Calculated properties

Crystal  Symmetry  Case  Functional  Remark  Result  observed
amorphous Si60Bi25Hf15 oxide  -  -  r²SCAN+rVV10  a learned potential made the glass  vibrational entropy (300 K) 2.25 k_B per atom; energy of zero-point motion 86.4 meV atom⁻¹  -
ZrPt2In7  I4/mmm  -  r²SCAN  -  hull distance 18 meV atom⁻¹; cohesive energy 3.87 eV per atom; density of states at the Fermi energy 0.29 per eV per atom; unrenormalized Sommerfeld coefficient γ_0 6.8 mJ/(mol K²); volumetric mass density 9.69 g/cm3; DFT+SOC formation energy -0.473 eV per atom  -
Sr2YFe3O8  P4/mmm  -  r²SCAN+U  -  vibrational contribution to the entropy at 50 K 18 J/(mol K); vibrational contribution to the entropy at 100 K 76 J/(mol K); vibrational contribution to the entropy at 200 K 202 J/(mol K); vibrational contribution to the entropy at 298 K 305 J/(mol K); vibrational contribution to the entropy at 600 K 522 J/(mol K); vibrational contribution to the entropy at 1000 K 694 J/(mol K)  -
AuAl  Pnma  -  r²SCAN  -  hull distance 5 meV atom⁻¹; cohesive energy 3.91 eV per atom; density of states at the Fermi energy 0.23 per eV per atom; unrenormalized Sommerfeld coefficient γ_0 1.10 mJ/(mol K²); volumetric mass density 10.77 g/cm3; DFT+SOC formation energy -0.436 eV per atom  AuAl (monoclinic B31, P21/m): density 10.7 g/cm³; AuAl (phase not stated): formation enthalpy -18.5 kcal/mol (298 K)
WHfMoO6  P312  -  PBEsol+DMFT  -  Sommerfeld coefficient γ 33.264 mJ/(mol K²)  -
Ca3In2O6  Pbam  temperature: 300  self-consistent phonons (a learned potential corrected by r²SCAN, on DFT's structure as the potential relaxed it when warm)  -  vibrational entropy at 300 K from SCPH with an r2SCAN-corrected machine-learning potential 231 J/(mol K); dynamical stabilization temperature (SCPH, r2SCAN-corrected potential) 0.0 K; anharmonicity measure σ^A at 300 K without zero-point motion (SCPH, r2SCAN-corrected potential) 0.20  -
TaNb4Si3  I4/mcm  -  r²SCAN  -  hull distance 53 meV atom⁻¹; cohesive energy 6.64 eV per atom; density of states at the Fermi energy 0.43 per eV per atom; unrenormalized Sommerfeld coefficient γ_0 8.16 mJ/(mol K²); volumetric mass density 8.27 g/cm3; DFT+SOC formation energy -0.685 eV per atom  -
Lu2Ni2In  -  (100) film, ≈7 Å thick, Lu → Y substitution at the outermost Lu sites  PBEsol+DMFT  -  Sommerfeld coefficient γ 7.715 mJ/(mol K²)  -